According to r²SCAN, La3Ru2Au (P4/mmm) has a G-modulus of 17.8 GPa, an elastic modulus of 49.8 GPa, a ν of 0.40, a crystallographic density D<sub>x</sub> of 9.48 g/cm^3, a bulk modulus of 83.5 GPa and a Ranganathan–Ostoja-Starzewski anisotropy index of 3.1.
At the r²SCAN level, NiRhCuAl (F-43m, cubic) shows a G-modulus of 76.8 GPa, an elastic modulus of 204 GPa, a ν of 0.33, a crystallographic density D<sub>x</sub> of 8.60 g/cm^3, a bulk modulus of 200 GPa and a Ranganathan–Ostoja-Starzewski anisotropy index of 1.7.
According to r²SCAN, V<sub>6</sub>FeRh (Cmmm, orthorhombic) has a G-modulus of 75.7 GPa, an elastic modulus of 198 GPa, a ν of 0.31, a crystallographic density D<sub>x</sub> of 7.44 g/cm^3, a bulk modulus of 174 GPa and a Ranganathan–Ostoja-Starzewski anisotropy index of 0.65.
According to r2SCAN+U, Ni<sub>2</sub>V<sub>4</sub>O<sub>9</sub> (Cc, monoclinic) has a G-modulus of 89 GPa and an elastic modulus of 233 GPa.